First-principles data

Compound; Space group; System; Method; Remark; Lowest-energy charge state throughout the bandgap [e]
Cu2O; Pn-3m; Na on Cu's site; HSE06 hybrid DFT; shallow levels aren't counted; 0